First-principles data

Compound  Space group  System  Method  Remark  Result
P42/m PdS(001) on I4/mmm PbF4(001)  -  -  r2SCAN+rVV10 with HSE06 band edges  -  barrier height for holes going from PdS to PbF$_{4}$ 2.82 eV; barrier height for electrons going from PbF$_{4}$ to PdS -0.05 eV
Sc4SiTe4  I4/m  -  DFT-r2SCAN  -  formation enthalpy -1.03 eV per atom
Mg12Ni3O16  I4/mmm  -  r2SCAN+U  -  bulk modulus B 163 GPa
Au$_{4}$Na$_{6}$K  P$\bar{6}$m2  -  DFT-r2SCAN  -  Re(ε) at 633 nm -1.5; imaginary part of the relative permittivity at 633 nm 4.3
Ni$_{3}$Pd$_{2}$Fe$_{2}$  C2/m  (001) in-plane biaxial strain of +0.8%  DFT-PBEsol  -  cell parameter a 8.259 Å; b 3.625 Å; lattice constant c 5.701 Å; volumetric mass density 9.832 g/cm^3; mean nearest-neighbor separation 2.507 Å; shortest center-to-vertex distance in the Fe coordination polyhedron 2.490 Å
AlPdO$_{2}$  R$\bar{3}$m  -  DFT-r2SCAN  -  reflectance dip wavelength 500 nm; reflectance at the dip 28 %
InBa$_{2}$SbSe$_{5}$  Cmc2$_{1}$  -  r2SCAN + SOC  The undoped crystal's own electrons and holes change the coefficient by 10 μV/K or more up to 10¹⁸ per cm³ at 900 K, and the second set's often at heavier doping and lower temperature too. Those values hang on the gap, and on giving electrons and holes the same relaxation time. r2SCAN usually makes a gap too narrow. HSE06 gives these bands a gap of 1.45 eV  undoped a-axis Seebeck coefficient at 600 K -467 uV/K; undoped a-axis Seebeck coefficient at 900 K -370 uV/K; thermopower S (undoped, b direction, 600 K) -609 uV/K; thermopower S (undoped, b direction, 900 K) -326 uV/K
rhombohedral CrZnLa2O6(11-20) surface  #148  8.3 Å thick film  DFT-r2SCAN  -  mean nearest-neighbor separation 1.971 Å; film thickness measured between the outermost atomic centers 7.622 Å; shortest interatomic distance d$_{min}$ 1.757 Å
Ca$_{3}$SiN$_{3}$F(010)  C2/c  top layer 2 Ca, then 2 N  DFT-r2SCAN  -  surface energy per unit area 0.97 J/m²
PtBaSi  P2$_{1}$3  -  HSE06 + SOC  -  undoped thermopower S at 300 K with relaxation time inversely proportional to the DOS -4 uV/K; undoped thermopower S at 600 K with relaxation time inversely proportional to the DOS -12 uV/K; undoped thermopower S at 900 K with relaxation time inversely proportional to the DOS -22 uV/K
NaGe$_{3}$P$_{3}$  Pmc2$_{1}$  hole transport  r2SCAN + SOC  -  absolute Seebeck coefficient S(T = 900 K) at doping level N = 1e+18 cm⁻³ 706 uV/K; absolute Seebeck coefficient S(T = 900 K) at doping level N = 1e+19 cm⁻³ 510 uV/K; absolute Seebeck coefficient S(T = 900 K) at doping level N = 1e+20 cm⁻³ 312 uV/K; absolute Seebeck coefficient S(T = 900 K) at doping level N = 1e+21 cm⁻³ 120 uV/K
TeSe$_{2}$  R$\bar{3}$m  -  DFT-HSE06  -  computed smallest valence-to-conduction band separation at the same k-point 0.38 eV; computed band gap with SOC 0.20 eV; computed SOC-corrected minimum direct gap 0.20 eV
beta-PbO2  P42/mnm  at 600 K  DFT-r2SCAN  -  a-axis lattice thermal conductivity 5.4 W/m-K; lattice thermal conductivity along the b axis 5.4 W/m-K; κ$_{L}$,c 6.4 W/m-K
HfNi$_{2}$GeO$_{6}$  R3  -  r2SCAN+U  -  electron density-of-states effective mass 13 m₀; effective density of states in the conduction band at 300 K 1.1e+21 cm⁻³; energy of the next same-spin conduction band above the lowest conduction band 0.03 eV; ΔE from CBM to opposite-spin CBM 0.15 eV; hole effective mass 5.3 m₀; hole density-of-states effective mass 11 m₀
Ta6CrRu3  P21/m  -  DFT-r2SCAN  -  density of states at the Fermi level 0.32 per eV per atom
Co$_{2}$NiAsO$_{6}$  R3  -  r2SCAN+U  -  bulk modulus B 205 GPa
AlBeCaSiAs  P3m1  -  DFT-r2SCAN  -  formation enthalpy -0.51 eV per atom
Tl2Sc2TeS6  C2/m  at 300 K  r2SCAN+rVV10  -  κ-weighted median phonon group velocity for transport along the least conductive direction 1.2 km/s; κ-weighted median phonon lifetime for transport along the least conductive direction 12 ps
NiSc$_{3}$Ge$_{3}$(20$\bar{1}$)  C2/m  spin-restricted  DFT-r2SCAN  -  work function φ 3.19 eV
hafnium zirconate (HfZrO$_{4}$)  Pc  Al$_{Hf}$–C$_{O}$ center, chemically ordered alloy  PBE0  -  (0/3+) transition level above the valence band 3.83 eV; (3-/0) transition level above the valence band 3.96 eV
GaAuSr$_{2}$N  P2$_{1}$/m  -  DFT-r2SCAN  -  unscreened free-electron (Drude) plasma energy 2.83 eV; minimum unscreened plasma energy over polarizations 1.74 eV; energy of the lowest plasmon mode 10.23 eV; α$_{s}$ (opaque sample) 57 %; luminous transmittance of a 10 nm thick film 66 %; hyperbolic bandwidth 0.64 eV
GaCoV$_{6}$(111)  Pm$\bar{3}$  top layer half a plane of Ga, then 3 V  DFT-r2SCAN  -  work function φ 3.87 eV
Y$_{4}$Ba$_{3}$O$_{9}$  R32  XPS O 1s signal  DFT-HSE06  -  core-level-to-VBM binding energy difference 525.86 eV
La$_{3}$Te$_{5}$  P6$_{3}$/mcm  -  DFT-HSE06  -  computed energy gap 0.00 eV
CuNi$_{2}$Ti(001)  Pmmn  13.1 Å thick layer  DFT (LDA)  -  work function φ 4.45 eV
SbAsO$_{4}$  P2$_{1}$/m  Sn$_{Sb}$ center, growth conditions giving the lowest defect formation energy  r2SCAN+rVV10 with HSE06 band edges  -  defect formation energy ΔH$_{D}$,q (q = 0, E$_{F}$ = E$_{V}$) 1.84 eV; defect formation energy ΔH$_{D}$,q (q = -1, E$_{F}$ = E$_{V}$) 3.73 eV
Sn$_{2}$Ni$_{9}$Ca  P4/mbm  119Sn Mössbauer spectrum  DFT-r2SCAN  -  Sn isomer shift relative to CaSnO$_{3}$ or SnO$_{2}$ 1.54 mm/s; Mössbauer quadrupole splitting of tin 0.31 mm/s; V$_{zz}$(Sn) -3.29 ×10²¹ V/m²; asymmetry parameter of the electric field gradient at Sn 0.93
Zn$_{4}$Pt$_{2}$Ba$_{3}$  C2/m  -  DFT-r2SCAN  -  average Bader charge of Ba 1.18 e; average Bader charge of Pt -1.37 e; average Bader charge of Zn -0.20 e
Cr$_{2}$MnSe$_{4}$  C2/m  -  DFT-r2SCAN  -  energy separation to the next valence band of the same spin 0.21 eV
CaMg2Sn3  Cmmm  -  DFT-r2SCAN  -  G 18.6 GPa; Young's modulus E 49.4 GPa; Poisson's ratio 0.33; volumetric mass density 4.99 g/cm^3; K 47.1 GPa; A^U 0.40
AlInMg$_{2}$  P4/mmm  -  DFT-r2SCAN  -  magnitude of C$_{Q}$(In) 54.8 MHz; highest-frequency In NQR line 9.13 MHz; V$_{zz}$(Al) -0.74 ×10²¹ V/m²; asymmetry parameter of the electric field gradient at Al 0.00; magnitude of C$_{Q}$(Al) 2.63 MHz; highest-frequency Al NQR line 0.789 MHz
Nb$_{3}$Si$_{2}$  P4/mbm  Sn$_{Si}$ center, 1-in-12 replacement  DFT-HSE06  -  density of electronic states g(E) within roughly 0.4 eV on either side of the Fermi level 0.440 states/eV per atom